tetragonal ZrAu2Ga (I4/mmm, no. 139)
functional: OFR2
volume of the conventional unit cell: 142.4 Å³
number of formula units Z: 2

tetragonal Rb5Te3 (I4/m, no. 87)
functional: r²SCAN+rVV10
volume of the conventional unit cell (Z = 4): 1336 Å³

monoclinic La4Rh4InGa (C2/m, no. 12)
functional: r2SCAN meta-GGA
volume of the conventional unit cell: 454.7 Å³
number of formula units Z: 2

orthorhombic Ag3Zn5 (Cmmm, no. 65)
functional: MACE-MPA-0 (machine-learned potential)
remark: doubtful: it relaxed to a cell whose proportions differ from the given one's by over 8%
volume of the conventional unit cell: 252.5 Å³
number of atoms in the cell: 16

Ga3Se2S (P3m1)
functional: PET-MAD-S 1.6+D3(BJ) (machine-learned potential)
volume of the conventional unit cell: 279.7 Å³
number of atoms in the cell: 12

cubic MnAl4 (Im-3m, no. 229)
functional: HSE06 hybrid DFT
volume of the conventional unit cell: 184.1 Å³
number of atoms in the cell: 10
volume per atom: 18.41 Å³

rhombohedral Al4NP3 (R3m, no. 160)
functional: DFT (PBE)
volume of the conventional unit cell (hexagonal axes, 24 atoms): 435.7 Å³

orthorhombic Sr2SiO4 (Fddd, no. 70)
functional: PET-MAD-S 1.6 (machine-learned potential)
volume of the conventional unit cell: 845.7 Å³
number of atoms in the cell: 56

monoclinic KNiF5 (P2_1/c, no. 14)
functional: r2SCAN meta-GGA
volume of the conventional unit cell: 369.6 Å³
number of formula units Z: 4

tetragonal Sn3Si7 (I-4m2, no. 119)
functional: DFT (PBEsol)
volume of the conventional unit cell: 475.4 Å³
number of formula units Z: 2

orthorhombic Ta2SiGe (Pmmm, no. 47)
functional: PET-MAD-S 1.6 (machine-learned potential)
volume of the conventional unit cell: 65.00 Å³
number of formula units Z: 1

Ga3Al2P5 (Imm2)
functional: MACE-MPA-0 (machine-learned potential)
volume of the conventional unit cell: 416.8 Å³
number of formula units Z: 2